DFT results

We ran r²SCAN on tetragonal Y₂Rh₃CuGa₄ intermetallic (P4̄m2) and found that its 4d-projected local density of states at the Fermi level per eV per yttrium atom is 0.75, its 4d-projected local density of states at the Fermi level per eV per rhodium atom is 0.59, its 3d-projected local density of states at the Fermi level per eV per copper atom is 0.18, its 4s-projected local density of states at the Fermi level per eV per gallium atom is 0.061 and its 4p-projected local density of states at the Fermi level per eV per gallium atom is 0.46.

When monoclinic K₂Ba₃Cu₂Sb₂S₁₀ (C2/m) is calculated with r2SCAN + SOC (remark: The undoped crystal's own electrons and holes change the coefficient by 10 μV/K or more up to 10¹⁸ per cm³ at 900 K, and the second set's often at heavier doping and lower temperature too. Those values hang on the gap, and on giving electrons and holes the same relaxation time. r2SCAN usually makes a gap too narrow), the intrinsic conductivity per unit relaxation time (σ/τ) at T = 900 K is 0.0013 ×10¹⁸ per Ω m s.

When Th2CmO6 (P-3m1) is calculated with r²SCAN, the number of electrons in occupied 6d states per Th atom is 1.3, the normalized first moment of the occupied Th 6d projected density of states about EF is -3.20 eV, the number of electrons in occupied 5f states per Th atom is 0.6, the normalized first moment of the occupied Th 5f projected density of states about EF is -1.88 eV, the Cm 6d orbital occupancy per atom is 1.2 and the centroid of the occupied Cm 6d PDOS (EF = 0) is -3.11 eV.

We ran r2SCAN+U on monoclinic CaMoO₃ (calcium molybdenum oxide) (P2₁/c) and found that its energy above hull (E_hull) is 0.0 meV/atom and its density ρ is 5.10 g/cm³. Measurements on CaMoO3 (perovskite type, Pnma) find a density of 5.171 g/cm³ (X-ray cell volume).

We ran r²SCAN on orthorhombic La₃Mg₂Pd₃In intermetallic (Amm2) and found that its width of the photon-energy range with hyperbolic dispersion is 0.00 eV and its mean imaginary part of the interband dielectric function from 800 to 2500 nm is 39.

We ran GGA-PBEsol on orthorhombic HfTi₃Cr₂Si₄ (hafnium titanium chromium silicide) (Amm2) and found that its bulk modulus B0 is 175 GPa.

We ran r²SCAN on cubic ZrB₁₂ (zirconium boride) (Fm3̄m) (at 600 K) and found that its frequency below which phonons contribute 50% of κL is 368 1/cm and its frequency below which phonons contribute 90% of κL is 656 1/cm.

We ran band alignment (HSE06, as a correction to r2SCAN) on tetragonal zircon BiVO₄ (100) and found that its E_CBM − E_CBM(GaN) at the HSE06 level is -1.11 eV, its HSE06 hole injection barrier from GaN is 1.78 eV and its HSE06 limiting barrier height from GaN at the most stable surface is -1.11 eV.

We ran r2SCAN+rVV10 on orthorhombic Rh₂Se (rhodium selenide) (Cmcm) and found that its absorptive part of the interband relative permittivity at 0.5 eV is 56, its absorptive part of the interband relative permittivity at 0.75 eV is 52, its absorptive part of the interband relative permittivity at 1 eV is 31, its absorptive part of the interband relative permittivity at 1.25 eV is 29, its absorptive part of the interband relative permittivity at 1.5 eV is 33 and its absorptive part of the interband relative permittivity at 2 eV is 24.

We ran r²SCAN on tetragonal IrPdP (iridium palladium phosphide) (P4/nmm) and found that its elastic shear modulus is 63.1 GPa, its Young's modulus (Y) is 170 GPa, its Poisson ratio (ν) is 0.35, its density ρ is 12.3 g/cm³, its bulk modulus is 186 GPa and its universal anisotropy is 1.7.

When Ag2FeGeS4 (I-4) is calculated with r²SCAN, the second-order elastic constant C11 is 81.3 GPa, the second-order elastic constant C12 is 58.5 GPa, the second-order elastic constant C13 is 56.8 GPa, the second-order elastic constant C33 is 78.7 GPa, the second-order elastic constant C44 is 22.9 GPa and the second-order elastic constant C66 is 29.1 GPa.

When orthorhombic PbNiPdO₄ (lead nickel palladium oxide) (Imma) is calculated with r2SCAN+U shifted to the HSE06 gap, the long-wavelength limit of the optical refractive index n∞ is 3.43, the electronic dielectric constant is 11.8, the RI at 589 nm is 3.00, the birefringence in the long-wavelength limit is 0.671, the birefringence Δn at 589 nm is 1.356 and the photon energy hν at the 1 per micron onset of direct absorption is 1.03 eV.

We ran r2SCAN+rVV10 on (H3O)BF4 (P-1) and found that its hole effective mass at 10° from the normal to the bc plane is 7.7 m_e and its hole mass along an axis tilted 10° from [011̄] is 16 m_e.

We ran r²SCAN on interstitial hydrogen (Hᵢ) in rhombohedral Sc₈CN₃ (R3̄m) and found that its binding energy of a single interstitial H atom is 0.87 eV, its relaxation volume of one H interstitial is -1.7 Å3 and its total magnetic moment of the cell with one extra H atom relative to the pristine cell is 0.00 Bohr magnetons.

We ran r2SCAN+U on triclinic Pb₃FeF₉·H₂O (P1̄) and found that its second-order elastic constant C44 is 22.7 GPa, its second-order elastic constant C55 is 27.6 GPa, its second-order elastic constant C66 is 31.3 GPa, its second-order elastic constant C14 is 4.5 GPa, its second-order elastic constant C15 is 4.3 GPa and its second-order elastic constant C16 is -1.7 GPa.

When a random substitutional alloy of (In₀.₇₅Al₀.₂₅)₂O₃ (R3̄c) is calculated with r²SCAN, the ΔHf is -2.13 eV per atom.